Computed values

r²SCAN with HSE06 band edges predicts that interstitial N in Be2PN3 (Cmc21) has an unpaired-spin count for q = +2 of 1, an unpaired-spin count for q = +1 of 0.00, an unpaired-spin count for q = 0 of 1, an unpaired-spin count for q = -1 of 0.00 and an unpaired-spin count for q = -3 of 0.00.
r²SCAN+rVV10 with HSE06 band edges predicts that a Ni-for-Mo substitution in molybdenum disulphide (P63/mmc) (remark: The perfect crystal gains by a distortion that a defect or a carrier set off in another calculation, so it is probably unstable at 0 K, and these numbers are for the undistorted form) has an unpaired-spin count for q = +1 of 1 and an unpaired-spin count for q = -1 of 1.
r²SCAN with HSE06 band edges gives a native Li interstitial in lithium orthothioborate (Pnma) (remark: further charges may be stable) an unpaired-spin count for q = +1 of 0.00 and an unpaired-spin count for q = 0 of 1.
r²SCAN with HSE06 band edges gives a native Se interstitial in lanthanum oxyselenide (P-3m1) an unpaired-spin count for q = +2 of 0.00, an unpaired-spin count for q = 0 of 0.00, an unpaired-spin count for q = -1 of 1 and an unpaired-spin count for q = -2 of 0.00.
r²SCAN with HSE06 band edges gives a native N interstitial in TiSrN2 (P4/nmm) an unpaired-spin count for q = +1 of 0.00 and an unpaired-spin count for q = 0 of 1.
r²SCAN with HSE06 band edges predicts that a Be-for-B substitution in monoclinic lithium boron nitride has an unpaired-spin count for q = 0 of 1 and an unpaired-spin count for q = -1 of 0.00.
r²SCAN with HSE06 band edges predicts that a vanadium-for-Ga substitution in ordered Ga0.25Al0.75P (P-43m) has an unpaired-spin count for q = +1 of 1, an unpaired-spin count for q = 0 of 2 and an unpaired-spin count for q = -1 of 3.
r²SCAN with HSE06 band edges gives a native Mg interstitial in MgCsH3 (R-3m) (remark: further charges may be stable) an unpaired-spin count for q = +2 of 0.00, an unpaired-spin count for q = +1 of 1 and an unpaired-spin count for q = 0 of 0.00.